Simulation summary

Q: What does r2SCAN+D3(BJ) give for orthorhombic VNO$_{2}$F$_{6}$ (Cmmm) (at p = 4 GPa)?
A: The lowest ω$_{opt}$(Γ) (< 0 if imaginary) is -26.11 cm^-1.

Q: What does SG4 give for cubic MgPtCuGa (F$\bar{4}$3m)?
A: The lowest ω$_{opt}$(Γ) (< 0 if imaginary) is 97.83 cm^-1.